## HfTa2ON4 (No. 63)
DFT-HSE06 results
magnetic moment: 0.00 μB/formula unit

## K2Si2O5 (No. 72)
DFT-r2SCAN results
magnetic moment: 0.00 μB/formula unit

## Mn2Fe2N (No. 123)
DFT-r2SCAN results
magnetic moment: 4.91 μB/formula unit

## AgCrTe2 (No. 160)
DFT (LDA) results
remark: other calculations of this phase find no net moment
magnetic moment: 3.01 μB/formula unit

## SrMg2N2 (P-3m1)
DFT-r2SCAN results
magnetic moment: 0.00 μB/formula unit

## Cs2TaVN4 (No. 82)
r2SCAN+rVV10 results
magnetic moment: 0.00 μB/formula unit

## Ca2Co3Au (R-3m)
DFT (LDA) results
remark: another spin order may be lower
magnetic moment: 3.14 μB/formula unit

## Ta8Ni3Al13 (No. 166)
DFT-r2SCAN results
magnetic moment: 0.00 μB/formula unit

## ZnCo4O7 (C2/c)
DFT-r2SCAN results
magnetic moment: 0.00 μB/formula unit

## CoBe3 (No. 225)
DFT-r2SCAN results
remark: the magnetic order is undecided
magnetic moment: 0.00 μB/formula unit

## RhInSb (No. 39)
r2SCAN+rVV10 results
magnetic moment: 0.00 μB/formula unit

## NbMn2S6 (No. 12)
DFT (LDA) results
magnetic moment: 5.16 μB/formula unit

## Zr6Hg6C5 (No. 164)
DFT-r2SCAN results
magnetic moment: 0.00 μB/formula unit

## Mn2Co3Au3 (No. 47)
SOGGA11 results
remark: another spin order may be lower
magnetic moment: 12.13 μB/formula unit

## Li4CdGe2Te2Se5 (No. 1)
r2SCAN+rVV10 results
magnetic moment: 0.00 μB/formula unit

## FeRu3 (No. 139)
r2SCAN+rVV10 results
remark: not the ground state
magnetic moment: 2.11 μB/formula unit

## Tl2SrXeS2 (R-3m)
r2SCAN+rVV10 results
magnetic moment: 0.00 μB/formula unit

## Ge3MoF9 (Cc)
r2SCAN+U results
magnetic moment: 3.00 μB/formula unit

## Co11Ni4 (P42/mnm)
DFT-r2SCAN results
magnetic moment: 23.04 μB/formula unit

## Ru2CoSn (No. 225)
WC results
magnetic moment: 2.63 μB/formula unit

## In2Ga2TiN5 (No. 160)
DFT-PBEsol results
remark: another spin order may be lower
magnetic moment: 0.62 μB/formula unit

## Cr9Co2Ir (No. 71)
DFT-PBEsol results
remark: another spin order may be lower
magnetic moment: 3.51 μB/formula unit

## LaInN2 (No. 166)
DFT-r2SCAN results
magnetic moment: 0.00 μB/formula unit

## Cs2SiP2 (No. 72)
DFT-r2SCAN results
magnetic moment: 0.00 μB/formula unit

## YNiRuGe2 (I-4m2)
DFT-r2SCAN results
magnetic moment: 0.00 μB/formula unit

## Mn2NiAl3 (P4/mmm)
SOGGA results
remark: other calculations of this phase find no net moment
magnetic moment: 4.20 μB/formula unit

## half-Heusler ZrCoSb (No. 216)
DFT-r2SCAN results
magnetic moment: 0.00 μB/formula unit

## 1T-FeI2
PBE+D3 results
remark: D3 may have made this false; in its own antiferromagnetic order
magnetic moment: 0.00 μB/formula unit

## MgPdPt (No. 65)
DFT-r2SCAN results
magnetic moment: 0.00 μB/formula unit

## CoAg2Cu3 (No. 164)
DFT-HSE06 results
remark: doubtful: the cells may be in different spin or electronic states, so their differences needn't come from the stated change; another spin order may be lower
magnetic moment: 1.91 μB/formula unit

## LiMg4AlP4 (No. 12)
LAK results
magnetic moment: 0.00 μB/formula unit

## VAsBr (No. 156)
PBE+D2 results
remark: another spin order may be lower
magnetic moment: 0.75 μB/formula unit